Computed values

- Zr3AlN2 (#194): the RPA on formation and cohesion (on r2SCAN's orbitals) cohesive energy by the RPA 6.49 eV per atom